Within DFT-r2SCAN, AlLiOS (Pmc2$_1$) is found to have an Al quadrupolar coupling constant C$_Q$ (absolute value) of 7.53 MHz, a highest zero-field quadrupole resonance frequency of the Al nuclei of 2.21 MHz, a V$_{zz}$ at the O nucleus of 2.80 ×10²¹ V/m², an EFG asymmetry parameter η at the O site of 0.47, an O quadrupolar coupling constant C$_Q$ (absolute value) of 1.73 MHz and a highest zero-field quadrupole resonance frequency of the O nuclei of 0.499 MHz. Within r2SCAN+rVV10, CrAuSrTe$_3$ (P2$_1$/m) is found to have a Cr quadrupolar coupling constant C$_Q$ (absolute value) of 2.57 MHz and a highest zero-field quadrupole resonance frequency of the Cr nuclei of 1.43 MHz.